When a randomly substituted solid solution of Ti₂Al₀.₅Sn₀.₅C (P6₃/mmc) is calculated with r2SCAN meta-GGA, the average Ti–Al nearest-neighbor distance is 2.91 angstrom, the average Ti–Sn nearest-neighbor distance is 2.93 angstrom, the average first-neighbour Al–Al interatomic distance is 3.02 angstrom, the average Al–Sn nearest-neighbor distance is 3.10 angstrom and the average first-neighbour Sn–Sn interatomic distance is 3.20 angstrom.
We ran r2SCAN meta-GGA on a randomly substituted solid solution of Bi₀.₇₅Nb₁.₂₅O₅ (C2/c) and found that its average Nb–O nearest-neighbor distance is 2.02 angstrom and its average Bi–O nearest-neighbor distance is 2.10 angstrom.
When a randomly substituted solid solution of AuGa₁.₅₂₄Al₀.₄₇₆ (Fm3̄m) is calculated with r2SCAN meta-GGA, the average Au–Al nearest-neighbor distance is 2.60 angstrom and the average Au–Ga nearest-neighbor distance is 2.63 angstrom.
When a randomly substituted solid solution of Ge₀.₅Sn₀.₅O₂ (P4₂/mnm) is calculated with r2SCAN meta-GGA, the average Sn–O nearest-neighbor distance is 2.04 angstrom and the average Ge–O nearest-neighbor distance is 1.92 angstrom.
We ran r2SCAN+rVV10 on a randomly substituted solid solution of Sn₀.₅Pb₀.₅O (P4/nmm) and found that its average Pb–O nearest-neighbor distance is 2.33 angstrom and its average Sn–O nearest-neighbor distance is 2.20 angstrom.
We ran r2SCAN meta-GGA on a random alloy of IrAl2.25Mg0.75 (P63/mmc) and found that its average Ir–Al nearest-neighbor distance is 2.68 angstrom, its average Ir–Mg nearest-neighbor distance is 2.77 angstrom, its average first-neighbour Al–Al interatomic distance is 2.80 angstrom, its average Al–Mg nearest-neighbor distance is 2.82 angstrom and its average first-neighbour Mg–Mg interatomic distance is 2.83 angstrom.